DFT results

PuCaBr4 (C2/m) by r²SCAN+rVV10 => M_tot per f.u. 6.0 Bohr magnetons